First-principles data

| compound | symmetry | system | theory | remark | result |
|---|---|---|---|---|---|
| NbS4 | C2/c | - | r2SCAN+rVV10 shifted to the HSE06 gap | - | index of refraction for 589 nm light polarized perpendicular to the bc-plane 3.66; n (E ∥ b, λ = 589 nm) 2.80; index of refraction for c-polarized light (589 nm) 2.93 |
| Cu2ZnSiSe4 | Pmn21 | - | r2SCAN with spin–orbit coupling | The undoped crystal's own electrons and holes change the coefficient by 10 μV/K or more up to 10¹⁸ per cm³ at 900 K, and the second set's often at heavier doping and lower temperature too. Those values hang on the gap, and on giving electrons and holes the same relaxation time. r2SCAN usually makes a gap too narrow. HSE06 gives these bands a gap of 1.64 eV | intrinsic σ/τ along the a axis at 600 K 0.00074 ×10¹⁸ per Ω m s; intrinsic σ/τ along the a axis at 900 K 0.026 ×10¹⁸ per Ω m s; σ_b/τ (undoped, 600 K) 0.00046 ×10¹⁸ per Ω m s; σ_b/τ (undoped, 900 K) 0.016 ×10¹⁸ per Ω m s; intrinsic σ/τ along c at 600 K 0.00053 ×10¹⁸ per Ω m s; intrinsic σ/τ along c at 900 K 0.018 ×10¹⁸ per Ω m s |
| B2NSb | R3m | - | r2SCAN | - | cell volume per atom 12.2 Å3/atom |
| Li3(N2H4)(BH4)3 | P21 | - | r2SCAN | - | occupation n_2p per B atom 2.9; occupied B 2p band centre relative to the VBM -1.45 eV; occupation n_2p per N atom 3.9; occupied N 2p band centre relative to the VBM -3.84 eV; occupation n_1s per H atom 0.9; occupied H 1s band centre relative to the VBM -3.01 eV |
| Rb2Hg3Sn2S8 | P21/c | - | r2SCAN+rVV10 | - | rigidity modulus 9 GPa; Young's modulus of elasticity 23 GPa |
| anti-CdCl2-type Cs2O | - | strontium atom occupying a cesium lattice site, in the growth regime where the defect forms most readily | r2SCAN+rVV10 with HSE06 band edges | - | defect formation energy at mid-gap 0.31 eV |
| Ba2IrTaO6 | Fm-3m | - | r2SCAN | - | Fröhlich coupling constant α for electrons 1.52; polaron binding energy for electrons 98 meV; valence-band Fröhlich constant 2.80; polaronic binding energy of a hole 185 meV |
| CaYCuS3 | Pnma | - | r2SCAN | - | m_e* along b 0.48 mₑ; effective electron mass in the a direction 1.4 mₑ; electron effective mass along the c axis 2.2 mₑ |
| Ge3Si3N8 | Cc | - | MS1 | - | calculated band gap 3.83 eV |
| cotunnite-type SnCl2 | Pnma | - | rVV10 | without LO-TO splitting | highest-frequency Γ mode without LO–TO splitting 231 1/cm |
| In2TiO5 | Cmcm | - | PET-OMat-S (machine-learned potential) | - | Hill shear modulus 49.73 GPa; VRH Young's modulus 134.1 GPa; Hill-averaged Poisson ratio 0.348; longitudinal sound velocity v_l (polycrystalline) 6.310 km s⁻¹; transverse wave speed c_T in a polycrystalline solid 3.043 km s⁻¹; Debye temperature from elastic wave velocities 424.4 K |
| Mg3GeN | Pm-3m | - | HSE06 | without LO-TO splitting | highest-frequency Γ mode without LO–TO splitting 520 1/cm |
| Ti10Ge3As3 | P-62m | - | r2SCAN with the coupling to phonons | - | electronic heat capacity coefficient calculated with r2SCAN, after any correction for spin-orbit interaction 30.55 mJ/(mol K²) |
| SrAg2 | P6/mmm | - | r2SCAN | - | intraband plasma frequency 5.18 eV; RMS Fermi velocity 8.92 ×10⁵ m/s; product of resistivity and mean free path 16.7 ×10⁻¹⁶ Ω m²; lowest plasma frequency ω_p 4.22 eV; maximum plasma frequency 5.61 eV; ρλ along the most favorable axis 14.6 ×10⁻¹⁶ Ω m² |
| (100) V6Mo surface | C2/m | 13.3 Å slab | HSE06 | doubtful: it includes the strain energy of another functional's geometry | surface formation energy 2.98 J/m2 |
| CaMg2Si2 | I4/mmm | - | r2SCAN | - | V_zz at the Ca nucleus 0.40 ×10²¹ V/m²; EFG asymmetry parameter η at the Ca site 0.00; size of the Ca NMR quadrupolar coupling C_Q 0.396 MHz; highest NQR transition frequency for Ca 0.085 MHz; V_zz at the Mg nucleus -0.40 ×10²¹ V/m²; EFG asymmetry parameter η at the Mg site 0.00 |
| K2ThSnSeS3 | Pm | - | r2SCAN | - | conduction-band effective mass 0.86 mₑ |
| MgCd(AsO4)F | C2/c | - | r2SCAN | has imaginary modes | most negative phonon frequency -21 1/cm; maximum phonon frequency 891 1/cm; frequency of the highest longitudinal optical (LO) mode at the Γ point 891 1/cm |
| Pd8Ga2Bi | C2/m | - | r2SCAN | - | N_4d(E_F) of Pd in states/(eV·Pd atom) 0.31; N_4s(E_F) of Ga in states/(eV·Ga atom) 0.080; N_4p(E_F) of Ga in states/(eV·Ga atom) 0.37; N_6s(E_F) of Bi in states/(eV·Bi atom) 0.093; N_6p(E_F) of Bi in states/(eV·Bi atom) 0.45 |
| LaAgIn2Al | I-4m2 | - | HSE06 | - | calculated band gap 0.00 eV |
| CoFe3Cu | P2/m | - | EAM (force field) | - | cell volume per atom 11.7 Å3/atom |
| Sr3Ga2Sb4 | C2/c | - | r2SCAN+rVV10 | - | average self-force constant of Sr 56 N/m; average self-force constant of Ga 100 N/m; average self-force constant of Sb 97 N/m |
| Ba4TiN4 | P-1 | N vacancy, site 2i at 0.08 0.64 0.14 | r2SCAN with HSE06 band edges | further charges may be stable | unpaired electron count at charge +2 1; unpaired electron count at charge +1 0.00 |
| V4Mo3Al | R3m | double counting: fixed, bands: r2scan, kelvin: 600 | r2SCAN+DMFT at 600 K with a fixed double counting, paramagnetic | - | DMFT-calculated electronic gap of the paramagnet 0.0 eV; correlation-induced mass enhancement calculated with DMFT 1.20; DMFT Sommerfeld coefficient C_el/T per formula unit 19.2 mJ/(mol K²); largest screened local moment along one axis from paramagnetic DMFT 0.30 μ_B; largest instantaneous local magnetic moment along one axis from DMFT 1.90 μ_B |